At the r2SCAN level, Cu4MnTe4 in I-42m, tetragonal shows a conventional cell volume (18 atoms) of 419.8 Å³.

At the EAM (force field) level, L10 FePt shows a conventional cell volume (Z = 1) of 25.69 Å³.

At the PET-OMat-S (machine-learned potential) level, AlSb in P42/mnm, tetragonal shows a conventional cell volume (8 atoms) of 254.9 Å³.

According to rev-vdW-DF2, Si24TeSe47 in P1, triclinic has a conventional cell volume of 2011 Å³ and a number of formula units Z of 1.

At the r2SCAN+rVV10 level, Pb4Te2SeS in R-3m shows a conventional cell volume (hexagonal axes) of 739.0 Å³ and a number of formula units Z of 3.

At the MACE-MPA-0 (machine-learned potential) level, ScU3Cu8Si8 in I4mm, tetragonal shows a conventional cell volume (Z = 2) of 623.4 Å³.

At the PBEsol level, L12 HfPt3 in Pm-3m, cubic shows a conventional cell volume (4 atoms) of 63.32 Å³.

According to MACE-MPA-0 (machine-learned potential), PbZn3STe3 in R3m, rhombohedral has a conventional cell volume (hexagonal axes, 24 atoms) of 735.5 Å³.

According to rigid-ion Morse (force field), TiSi2O6 in C222, orthorhombic has a conventional cell volume of 279.3 Å³ and a number of atoms in the cell of 18.

According to r2SCAN, Rb2LuGaBr6 in R-3 has a conventional cell volume (hexagonal axes) of 1087 Å³ and a number of formula units Z of 3.

At the HSE06 level, Be5Ge2Si3N10 in P-4m2, tetragonal shows a conventional cell volume of 171.6 Å³ and a number of formula units Z of 1.

According to r2SCAN, Zr2MoN3 in P-62m, hexagonal has a conventional cell volume (Z = 1) of 73.92 Å³.

According to PBEsol, RbRaF6 in Pm-3 has a conventional cell volume (8 atoms) of 138.5 Å³ and a volume per atom of 17.31 Å³.

According to PBEsol, BaCuSeF in P4/nmm, tetragonal has a conventional cell volume (Z = 2) of 157.1 Å³.

According to EAM (force field), FePt2Ni in P4/mmm, tetragonal has a conventional cell volume (4 atoms) of 50.82 Å³ and a volume per atom of 12.71 Å³.

According to HSE06, Mg12Zn2InGa3 in P-6, hexagonal has a conventional cell volume (18 atoms) of 366.3 Å³.